SrAt2 (strontium astatide) in P-3m1; LDA; hole conductivity effective mass (directional harmonic mean) 0.575 m_0
SnPtS4 in P3m1, -2% biaxial strain in the (0001) plane; rev-vdW-DF2; hole conductivity effective mass (directional harmonic mean) 1.310 m_0; strain-induced change in total energy 9.734 meV per atom; mean in-plane stress (negative in compression) -3.687 GPa
YSc6InN8 in Cmmm; BEEF-vdW; hole conductivity effective mass (directional harmonic mean) 0.406 m_0
AlNbO4 (aluminum orthoniobate) in Pnc2; LDA (remark: doubtful); hole conductivity effective mass (directional harmonic mean) 1.959 m_0
LuCuO2 in R-3m; r2SCAN+D3(BJ)-ATM (remark: doubtful); hole conductivity effective mass (directional harmonic mean) 2.195 m_0
ZnCN2 (zinc carbodiimide) in R-3m; GGA-PBEsol (remark: doubtful); hole conductivity effective mass (directional harmonic mean) 0.867 m_0
AlScIn2N4 in Cm; mTASK (remark: doubtful); hole conductivity effective mass (directional harmonic mean) 0.688 m_0
Zn4SnSiO8 in I-4; GGA-PBEsol (remark: doubtful); hole conductivity effective mass (directional harmonic mean) 3.012 m_0